Crystal	Space group	Method	Result
Cu2BS3	No. 36	DFT-r2SCAN	energy above hull 18 meV/atom; cohesive energy 4.21 eV/atom; states at Fermi level 0.66 per eV per atom; unenhanced Sommerfeld coefficient 9.36 mJ/(mol K²); density 4.26 g/cm³
Ag2PaF8	No. 42	DFT-r2SCAN	energy above hull 0.0 meV/atom; cohesive energy 4.54 eV/atom; states at Fermi level 0.07 per eV per atom; unenhanced Sommerfeld coefficient 1.8 mJ/(mol K²); density 5.93 g/cm³; formation energy with spin-orbit coupling -2.809 eV/atom